Crystal; Symmetry; System; Method; Result
Ag2KSbSe4; I-42m, tetragonal; (100)-plane biaxial strain: +1%; PBEsol; lowest optical phonon at the zone centre (negative if imaginary) -25.72 cm⁻¹
M'-type LuO4Ta; -; (100)-plane biaxial strain: +1.2%; r²SCAN; "energy relative to the unstrained cell 2.567 meV/atom; mean in-plane stress, positive in tension 2.718 GPa"
TeZn; -; -; r2SCAN+rVV10; "vibrational free energy (50 K) 23 meV/atom; vibrational free energy (100 K) 17 meV/atom; vibrational free energy (200 K) -9 meV/atom; vibrational free energy (298 K) -45 meV/atom; vibrational free energy (600 K) -202 meV/atom; vibrational free energy (1000 K) -470 meV/atom"
Al5IrNb2; C2/m, monoclinic; -; PET-OMat-S (machine-learned potential); volume 16.2 Å³ per atom